Calculated properties

formula & space group & system & theory & result \\
\hline
CaIrInSn & Amm2 & - & DFT-r2SCAN & interband part of Im ε(ω) at a photon energy of 0.5 eV 51; interband part of Im ε(ω) at a photon energy of 0.75 eV 37; interband part of Im ε(ω) at a photon energy of 1 eV 20; interband part of Im ε(ω) at a photon energy of 1.25 eV 18; interband part of Im ε(ω) at a photon energy of 1.5 eV 18; interband part of Im ε(ω) at a photon energy of 2 eV 13 \\
YMnC2 & Amm2 & double counting: fixed, bands: r2scan, kelvin: 600 & r²SCAN+DMFT at 600 K with a fixed double counting & magnetic-ion contribution to the states at the poorer edge of the DMFT gap (0 if there is no gap or a wide band sets it) 0.00 % \\
Mn$_{2}$VSe$_{4}$ & C2/m & - & DFT-r2SCAN & Mn local moment 4.13 μB; V local moment 2.15 μB \\
ordered Hf$_{2}$Se$_{0.5}$S$_{0.5}$ & P$\bar{6}$m2 & - & DFT-HSE06 & theoretical E$_{gap}$ 0.0 eV \\
Ti2RhAl & F-43m & - & DFT-r2SCAN & Re(ε) at 633 nm 16; imaginary part of the dielectric function at 633 nm 40 \\
LaAgSi & Immm & - & DFT-r2SCAN & La 5d partial density of states at the Fermi level per eV per La atom 0.38; La 4f partial density of states at the Fermi level per eV per La atom 0.031; Ag 4d partial density of states at the Fermi level per eV per Ag atom 0.023; Si 3p partial density of states at the Fermi level per eV per Si atom 0.075 \\
GdSbO$_{4}$ & P2$_{1}$/c & - & DFT-HSE06 & theoretical E$_{gap}$ 4.3 eV \\
CH3O7PrS & P43 & - & r²SCAN+rVV10 & electric field gradient (EFG) V$_{zz}$ at carbon nuclei 4.50 ×10²¹ V/m²; C-site field-gradient asymmetry parameter 0.56; electric field gradient (EFG) V$_{zz}$ at sulfur nuclei 0.77 ×10²¹ V/m²; S-site field-gradient asymmetry parameter 0.73; magnitude of e²qQ/h at the S site 1.29 MHz; max. NQR freq. (S) 0.699 MHz \\
Sr2In2S5 & P-3m1 & - & r²SCAN+rVV10 & magnetic moment per atom 0.0 Bohr magnetons per atom \\
BaIn2Te4 & I422 & - & DFT-r2SCAN & density ρ 5.39 g/cc; signed distance to the hull of all other phases (positive above) 14 meV per atom; cohesive energy 3.24 eV per atom \\
Pb$_{2}$CaMoO$_{6}$ & C2/m & - & DFT-r2SCAN & lowest zone-center optical phonon frequency (negative if imaginary) -35.64 cm-1 \\
MgIn$_{4}$Sn$_{4}$ & I4/mmm & - & DFT-r2SCAN & number of electrons in occupied 5p states per Sn atom 2.5; occupied Sn 5p band center relative to the Fermi level -3.08 eV \\